{"formula": "Cu3ZrSe4", "sg": "Amm2", "xc": "r²SCAN", "unscreened plasma energy of free electrons [eV]": 2.68, "least unscreened plasma energy over polarisations [eV]": 2.53, "lowest plasmon [eV]": 18.09, "sunlight absorbed by an opaque piece [%]": 64, "daylight through a 10 nm film [%]": 37, "width of hyperbolic range [eV]": 0.00}
{"formula": "monoclinic BaBi₃", "sg": "C2/m", "xc": "r2SCAN+rVV10", "unscreened plasma energy of free electrons [eV]": 2.57, "least unscreened plasma energy over polarisations [eV]": 1.67, "lowest plasmon [eV]": 11.20, "sunlight absorbed by an opaque piece [%]": 50, "daylight through a 10 nm film [%]": 18, "width of hyperbolic range [eV]": 0.00}
{"formula": "Lu2Ir2O7", "sg": "Fd-3m", "xc": "r²SCAN", "unscreened plasma energy of free electrons [eV]": 1.61, "lowest plasmon [eV]": 1.24, "width of clear window above plasmon [eV]": 0.00, "sunlight absorbed by an opaque piece [%]": 78, "daylight through a 10 nm film [%]": 93, "mean interband ε2 from 800 to 2500 nm": 6.0}
{"formula": "tetragonal Mg₂Pt₉Sb", "sg": "P4/mmm", "xc": "r²SCAN", "unscreened plasma energy of free electrons [eV]": 3.85, "least unscreened plasma energy over polarisations [eV]": 2.89, "lowest plasmon [eV]": 19.28, "sunlight absorbed by an opaque piece [%]": 38, "daylight through a 10 nm film [%]": 13, "width of hyperbolic range [eV]": 0.00}